Computed values

cubic InPdTiZn (No. 216) | DFT-r2SCAN | calculated band-gap energy 0.0 eV
Ibam Ba2ZnBi2(011) on Fm-3m K2S(110) | r²SCAN+rVV10 | interfacial work of separation 0.52 J m⁻² | shortest nearest-neighbour distance across the interface 2.36 angstrom | interface dipole Δ 1.41 eV
monoclinic N2Nd4S3 (No. 12) | DFT-r2SCAN (remark: 4f levels left out) | formation energy relative to the convex hull 0.0 meV per atom | density ρ 5.40 g/cc
orthorhombic AgCsF6In (No. 74) | DFT-r2SCAN | mean Bader effective charge QB of Cs 0.95 e | mean Bader effective charge QB of Ag 1.30 e | mean Bader effective charge QB of In 2.19 e | mean Bader effective charge QB of F -0.74 e
tetragonal AgPd14Sb (No. 123) | DFT-r2SCAN | ε2 at 3 eV excluding the intraband (Drude) term 9.9 | ε2 at 5 eV excluding the intraband (Drude) term 5.4
tetragonal Mg5Pd4Rh (No. 123) | DFT-r2SCAN | width of the hyperbolic region 0.00 eV | mean ε2 over 800–2500 nm (interband only, no Drude term) 30
rhombohedral AlInN4Sc2 (No. 160), +1.5% isotropic strain within the (0001) plane | DFT-r2SCAN | cell volume per atom 11 Å3/atom
scheelite O4SrW, Vac(Sr)^0, Sr-rich | DFT-r2SCAN | total moment difference (final − initial) 0.0 Bohr magnetons
triclinic Mg2O7V2, Si(V), Wyckoff site 2i, x = 0.36, y = 0.29, z = 0.86 | DFT-HSE06 | PL band width W(300 K) for electron capture by the 0 state 0.76 eV
tetragonal RuTi2Zn (No. 123) | DFT-HSE06 | minimum optical phonon frequency ω_min at the Γ point (imaginary modes negative) 158.4 cm⁻¹
orthorhombic Ba2InSe5Tb (No. 36) | r²SCAN+rVV10 shifted to the HSE06 gap | refractive index extrapolated to infinite wavelength 2.48 | high-frequency dielectric constant 6.14 | index of refraction at 589 nm 2.73 | long-wavelength Δn 0.067 | birefringence (λ = 589 nm) 0.098 | direct absorption onset at α = 1 μm⁻¹ 2.16 eV
trigonal Ca4O9Ta2 (No. 165), n-type conduction | r²SCAN with spin–orbit coupling (remark: The electrons are so heavy that they may hop rather than move in bands, which the calculation assumes) | thermopower at 300 K for a doping level of 1e+18 cm⁻³ -764 μV K⁻¹ | thermopower at 300 K for a doping level of 1e+19 cm⁻³ -566 μV K⁻¹ | thermopower at 300 K for a doping level of 1e+20 cm⁻³ -369 μV K⁻¹ | thermopower at 300 K for a doping level of 1e+21 cm⁻³ -178 μV K⁻¹
BaSrZn2O2Se2 (P3m1), Se vacancy, site 1a at 0 0 0.7 | DD-RSH-CAM (remark: further charges may be stable) | E(+2/0) - E_VBM 2.47 eV | E_CBM - E(+2/0) 1.54 eV | E(0/−1) - E_VBM 3.67 eV | E_CBM - E(0/−1) 0.35 eV
trigonal BaLaMg2Sn2 (No. 164) | DFT-r2SCAN | Re(ε) at 633 nm 6.0 | imaginary part of the relative permittivity at 633 nm 15
orthorhombic As2FeO (No. 26), Cu(i)^0, 32 atoms per supercell, pure elements as reference | rVV10 | defect formation enthalpy ΔHf 0.9 eV
orthorhombic GeSe2 (No. 43), positive charge carriers (holes) | HSE06 with spin–orbit coupling | thermopower at 900 K for a doping level of 1e+18 cm⁻³ 806 μV K⁻¹ | thermopower at 900 K for a doping level of 1e+19 cm⁻³ 608 μV K⁻¹ | thermopower at 900 K for a doping level of 1e+20 cm⁻³ 410 μV K⁻¹ | thermopower at 900 K for a doping level of 1e+21 cm⁻³ 215 μV K⁻¹
orthorhombic AgCCsO3 (No. 73), (013) facet | DFT-r2SCAN | surface formation energy 0.2 J m⁻²
triclinic GaMgMn2O6 (No. 1), evaluated at temperature T = 300 K | r²SCAN+U | upper cut-off frequency enclosing 50% of the integrated spectral thermal conductivity κ(ω) for 100 nm grains 112 cm⁻¹ | upper cut-off frequency enclosing 90% of the integrated spectral thermal conductivity κ(ω) for 100 nm grains 269 cm⁻¹
TiPt3S8 (C2/m) | DFT-HSE06 | calculated band-gap energy 1.1 eV
orthorhombic Rb2Rh3S4 (No. 69) | DFT-HSE06 | largest sphere-integrated Rh moment magnitude 0.73 Bohr magnetons | largest sphere-integrated S moment magnitude 0.12 Bohr magnetons
tetragonal Au7O32ScSr20 (No. 121) | r²SCANh | net magnetization 0.0 μ_B/atom
orthorhombic Cu4Sn4Tm3 (No. 71) | DFT-r2SCAN | bare plasma frequency ωpl 3.23 eV | root mean square (RMS) electron velocity on the Fermi surface 6.44 ×10⁵ m/s | ρ0λ product 32.5 ×10⁻¹⁶ Ω m² | smallest principal plasma frequency 2.57 eV | maximum plasma frequency 3.93 eV | ρλ along the most favorable axis 23.5 ×10⁻¹⁶ Ω m²
monoclinic Cu4La7O24Sn4Sr (No. 6) | DFT-r2SCAN | orbital-resolved DOS at EF for O 2p (eV⁻¹ per O atom) 0.14
trigonal BaN8SrV4 (No. 162), evaluated at temperature T = 600 K | DFT-r2SCAN | cutoff frequency for 50% of the phonon heat transport 62 cm⁻¹ | cutoff frequency for 90% of the phonon heat transport 360 cm⁻¹
GaN, Mn(Ga) | r²SCAN with HSE06 band edges | zero-phonon line energy E_ZPL for capture of an electron by the defect with charge +1 1.84 eV | lattice reorganization energy λ (e⁻ capture, initial q = +1) 0.65 eV | average phonon energy for electron capture in charge state +1 77 meV | luminescence peak if a centre of charge +1 captures an electron radiatively 1.19 eV
KB3S5 (P1), -2.4% uniaxial strain along [010] | DD-PBE0 | calculated band-gap energy 4.3 eV
Cd4ZnSTe4 (R3m) | DFT (LDA) | E_form -0.4 eV/atom
orthorhombic N2OSr4 (No. 36) | r²SCAN+rVV10 | net magnetization 0.0 μ_B/atom
orthorhombic ordered Hf0.375Zr0.5Ti0.125 (No. 25) | DFT-r2SCAN | net magnetization 0.0 μ_B/atom
α-PbO2-type F2Mn | GW (G0W0@r²SCAN) | calculated band-gap energy 6.1 eV [measured: F2Mn (rutile, P42/mnm): band gap = 9.0 eV]
monoclinic FeLiNa3O6Zn (No. 5) | r²SCAN+U | formation energy relative to the convex hull 51 meV per atom | density ρ 4.00 g/cc
hexagonal CGeTa2 (No. 194) | DFT-r2SCAN | unscreened free-electron (Drude) plasma energy 4.72 eV | minimum unscreened plasma energy over polarizations 4.55 eV | lowest plasmon frequency 21.61 eV | −Re(ε)/Im(ε) at a wavelength of 633 nm 0.07 | solar absorptance of an opaque sample 43 % | visible light transmittance of a 10 nm film 24 %